Calculated properties

* BiRuO₄ (P2₁/c, No. 14): DFT (r2SCAN) average atomic basin volume of bismuth from Bader analysis 16.8 Å^3, average atomic basin volume of ruthenium from Bader analysis 10.1 Å^3, average atomic basin volume of oxygen from Bader analysis 12.2 Å^3
* BaMgAu₂Al (I4̄m2, No. 119): DFT (r2SCAN) principal EFG component Vzz at the Ba site 2.84 ×10²¹ V/m², quadrupole asymmetry parameter for barium 0.00, Ba quadrupolar coupling constant CQ (absolute value) 16.2 MHz, Ba NQR frequency ν_NQR (highest line) 8.10 MHz, principal EFG component Vzz at the Mg site 0.77 ×10²¹ V/m², quadrupole asymmetry parameter for magnesium 0.00
* La₄As₃ (R3̄m, No. 166): r²SCAN+rVV10 V/N 32.3 Å^3/atom
* Ca2Ni2Au (Immm): DFT (r2SCAN) reflectance (λ = 450 nm) 52 %, reflectance (λ = 550 nm) 52 %, reflectance (λ = 633 nm) 50 %, reflectance (λ = 650 nm) 50 %